Calculated properties

According to derived from G0W0@HSE06, Pr2SnSi2S8 (Cc) (remark: 4f levels left out) has a widening of HSE06's gap by G0W0 of 0.72 eV.
At the derived from G0W0@HSE06 level, KTlBiF6 (Cmmm) shows a widening of HSE06's gap by G0W0 of 1.96 eV.